Calculations on electrons in Ag2InGaO4 [P-3m1] with r²SCAN + spin-orbit coupling (remark: The undoped crystal's own electrons and holes change the coefficient by 10 μV/K or more up to 10¹⁸ per cm³ at 900 K, and the second set's often at heavier doping and lower temperature too. Those values hang on the gap, and on giving electrons and holes the same relaxation time. r2SCAN usually makes a gap too narrow. HSE06 gives these bands a gap of 1.74 eV) yield a Seebeck coefficient at 300 K (doping 1e+18 per cm³) of -353 μV/K, a Seebeck coefficient at 300 K (doping 1e+19 per cm³) of -168 μV/K and a Seebeck coefficient at 300 K (doping 1e+20 per cm³) of -49 μV/K.
With r2SCAN, we obtain for Zr3Fe2Ga4 [C2/m] a plasma frequency of 2.00 eV, a rms Fermi velocity of 2.36 ×10⁵ m/s, a resistivity times mean free path of 31.5 ×10⁻¹⁶ Ω m², a lowest plasma frequency of 1.78 eV, a highest plasma frequency of 2.19 eV and a resistivity times mean free path along best axis of 26.7 ×10⁻¹⁶ Ω m².
With the Boltzmann equation for a metal (r²SCAN, scaled by Ziman's formula, with PBEsol's spin-orbit correction), we obtain for Hf4Al3 [P6/mmm] a phonon-limited resistivity at 77 K by Ziman's formula in r2SCAN, with any correction for spin-orbit coupling of 3.59 μΩ cm.
Calculations on Sc5SnS4 [I4/m] with r2SCAN yield a unscreened plasma energy of free electrons of 4.21 eV, a least unscreened plasma energy over polarisations of 4.03 eV, a lowest plasmon of 18.37 eV, a sunlight absorbed by an opaque piece of 51 %, a daylight through a 10 nm film of 39 % and a width of hyperbolic range of 0.00 eV.
Calculations on CrC3N3H6S6 [R-3] with r²SCAN+rVV10 yield a net moment of 0.16 μB/atom.
Calculations on La4PtAg2In [R-3m] with r2SCAN yield a nearest neighbours (La–Pt) of 2.98 Å, a nearest neighbours (La–Ag) of 3.15 Å and a nearest neighbours (La–In) of 3.41 Å.
Calculations on the (0001) surface of Fe8Ga [P-3m1] with RPBE (remark: on (0001), next to Fe) yield a barrier to splitting gaseous N2 in RPBE of 0.45 eV, a barrier to splitting adsorbed N2 in RPBE of 0.59 eV, a transition-state energy for splitting N2 in RPBE of 0.45 eV and an energy of N2's fragments side by side in RPBE of -0.48 eV.
Calculations on perovskite Mn2FeSbO6 (at 300 K) with r²SCAN+U yield a frequency below which heat is carried in 100 nm grains (50%) of 85 cm-1 and a frequency below which heat is carried in 100 nm grains (90%) of 279 cm-1.
Calculations on Rb2CaMgSb2 [P2_1/m] with HSE06 yield a calculated band gap of 1.83 eV.
With r²SCAN+rVV10, we obtain for La8As3PS4 [R-3m] a plasma frequency of 3.96 eV, a rms Fermi velocity of 6.75 ×10⁵ m/s, a resistivity times mean free path of 22.0 ×10⁻¹⁶ Ω m², a lowest plasma frequency of 3.86 eV, a highest plasma frequency of 4.15 eV and a resistivity times mean free path along best axis of 20.4 ×10⁻¹⁶ Ω m².
With r2SCAN, we obtain for La3Pt4In4 [Immm] a field gradient Vzz (In) of -8.09 ×10²¹ V/m², a field gradient's asymmetry (In) of 0.06, a quadrupole coupling size (In) of 151 MHz and a highest NQR line (In) of 25.2 MHz.
Calculations on La6Al2O [Fm-3m] with r2SCAN yield an electrons outside the atoms per formula unit of 0.38.